crystal; symmetry; system; observed; theory; remark; E_f [eV atom⁻¹]
Mg₂TaPt₃Sb₃; Cc; -; -; r2SCAN; -; -0.74
ordered In₀.₅Ga₀.₅P₀.₇₅Sb₀.₂₅; R3m; -; -; HSE06; -; -0.31
grossite calcium dialuminate; -; -; formation enthalpy -4004 kJ/mol, or -3.458 eV/atom (298 K); r²SCAN+D4; -; -3.35
Sr2AgSb2; C2/m; -; -; r²SCAN+rVV10; -; -0.90
Sr₄La₂Fe₂Ga₂O₁₃; Cmmm; -; -; r²SCAN+U; -; -2.81
GaTiO₃; Pnnm; -; -; r²SCAN+U; -; -2.70
Sc11Fe4Ga9; Cmmm; -; -; r2SCAN; -; -0.48
La₂Pd₅Pt₅; Pmmm; -; -; r2SCAN; -; -0.75
K₃RuO₄F; I4/mcm; -; -; r2SCAN; -; -1.79
Rh₈In; I4/mmm; -; -; r2SCAN; -; -0.05
hexagonal lithium phosphide; -; -; -; r2SCAN; -; -0.80
CaThGa₃; Cmcm; -; -; r2SCAN; -; -0.66
LaPdAl; Pnma; -; -; HSE06; -; -0.95
Ti₄Mn₃Fe; I4/mmm; I4/mmm ordered phase, 50% dissimilar pairs; -; PBEsol; -; -0.34
Li₄Ni₃Ti₃Sb₂O₁₆; Cm; -; -; r²SCAN+U; -; -2.26
CaMgSi (calcium magnesium silicide); Pnma; -; -; MS2; -; -0.45
Sr₃NdGe₄O₁₂; P4/mmm; -; -; r²SCAN+rVV10; -; -2.55
BaAgSiGe₂; I4mm; -; -; r2SCAN; -; -0.30
GeMo₂O₇; Pnma; -; -; r²SCAN+rVV10; -; -2.00
BaHg2; Imma; -; -; BEEF-vdW; doubtful; -0.41
Sb₄S₅Cl₂; Pnma; -; -; r²SCAN+rVV10; -; -0.52
Rb2Ag2ZrSe2S2; C2; -; -; r²SCAN+rVV10; -; -1.16
HfTi₅N₅; C2/m; -; -; r2SCAN; -; -1.81
corundum-type V2O3; R-3c; -; formation enthalpy -1229 kJ/mol (corundum); rev-vdW-DF2; -; -2.45